r²SCAN+rVV10 gives C20H36Sn2 in P-1 a closest C–H contact distance of 1.09 Å, a shortest C–C bond length of 1.38 Å and a closest Sn–C contact distance of 2.14 Å.

TASK gives Bi$_3$S$_3$O$_2$ in I4/mmm ((001) in-plane biaxial strain of +0.8%) a computed band gap of 0.94 eV.

r²SCAN+rVV10 shifted to the HSE06 gap gives cubic K$_2$PtBr$_6$ in Fm$\bar{3}$m a refractive index n (λ → ∞) of 2.13, an electronic dielectric constant of 4.52, an index of refraction at 589 nm of 2.33, a direct absorption edge (α = 1 μm⁻¹) of 2.66 eV, a computed optical absorption onset relative to E$_g$ of 0.67 eV and a direct absorption edge (α = 10 μm⁻¹) of 2.84 eV.

HSE06 gives BaSb$_2$O$_6$ in P4/mmm ((001) in-plane biaxial strain of +2%) (remark: without LO-TO splitting) a highest Γ-point phonon frequency of 936 cm-1.